DFT results

Zr₃Ti₃NiSb₂ (space group P31m), neutral Ni-on-Sb antisite defect, supercell of 27 atoms
functional: DFT-HSE06
electronic density of states near the Fermi level (within about 0.4 eV): 0.683 states/eV per atom

Ba₂Ti₆O₁₁N₂ (space group C2/m)
functional: DFT-r2SCAN
distance between the nearest titanium and oxygen atoms: 1.83 angstrom
distance between the nearest titanium and nitrogen atoms: 1.94 angstrom
distance between the nearest barium and oxygen atoms: 2.67 angstrom